Simulation summary

hybrid DFT (HSE06) predicts that GeSi2N4 in Cc, #9 has a calculated electronic band gap of 4.9 eV.